DFT results

compound	symmetry	functional	unit cell volume (hexagonal axes) [Å³]	number of formula units Z
Sr$_{2}$SSe	R-3m, #166	AM05	341.9	3